Calculated properties

La3NiAlS7 (P63), (11-20) surface, ending in half a plane of S over half a plane of Ni2Al2S2, half a plane of S and La / DFT-r2SCAN / energy of occupied surface states above the valence band maximum 0.50 eV / unoccupied surface-state position below the conduction band edge 0.49 eV / mean in-plane tensile surface stress -0.1 N/m